First-principles data

formula & symmetry & method & convex hull distance ΔE$_{hull}$ [meV per atom] & cohesive energy E$_c$ [eV per atom] & total density of states (TDOS) at E$_F$ [per eV per atom] & bare linear specific-heat coefficient γ$_b$ [mJ/(mol K²)] & density [g/cm3] \\
\hline
LaYPdCu & Amm2 & r2SCAN & 20 & 4.54 & 0.82 & 7.76 & 6.96 \\